rev-vdW-DF2 predicts that PdGaGeIr₂SiTe₃ [P2₁/c] has a cell volume (Z = 4) of 732.6 Å³ and a volume per atom of 20.35 Å³. DFT (PBE) gives ordered W₀.₈Mo₀.₂N [Amm2] a volume of the conventional unit cell (20 atoms) of 206.9 Å³.